r²SCAN+rVV10 gives the 121Sb Mössbauer spectrum of Sr2MgAu3Sb4 (#115) a mean IS (vs. InSb) of -0.48 mm/s.
DFT (r2SCAN) predicts that the 121Sb Mössbauer spectrum of Pd4SnSb3 (Imm2) has a mean IS (vs. InSb) of -0.31 mm/s.
DFT (r2SCAN) predicts that the 121Sb Mössbauer spectrum of AgSbSiO5 (#52) has a mean IS (vs. InSb) of 9.07 mm/s.